First-principles data

r2SCAN predicts that Cu2GeTe3 in Cc, #9 has a volume of the conventional unit cell (Z = 4) of 643.2 Å³.
LDA gives SnPb3S3Se in R3m, #160 a volume of the unit cell (hexagonal axes) of 594.1 Å³ and a number of atoms in the cell of 24.
r2SCAN+U gives Ba2Co(OH)6 in P2_1/c, #14 a volume of the conventional unit cell of 319.5 Å³ and a number of atoms in the cell of 30.
r2SCAN+rVV10 gives LiBH4·H2O in P2_1/c, #14 a cell volume of 318.2 Å³ and a number of atoms in the cell of 36.
r2SCAN predicts that RbK2OsO4 in I-4m2, #119 has a cell volume V of 297.0 Å³ and a number of atoms in the cell of 16.
r2SCAN gives SrPt2SnSb in P4/nmm a unit-cell volume (Z = 2) of 230.9 Å³ and a volume per atom of 23.09 Å³.
HSE06 gives Sr2AuSb in I4/mmm, #139 a unit cell volume (Z = 2) of 246.6 Å³.
rev-vdW-DF2 gives As4SeO in Pc a unit cell volume (Z = 2) of 244.2 Å³.